DFT results

crystal & system & functional & (+/0) CTL above the VBM [eV] & (0/-) CTL above the VBM [eV] \\
\hline
c-silicon & Zn_Si–Co_i pair & r2SCAN meta-GGA & -0.06 & 0.23 \\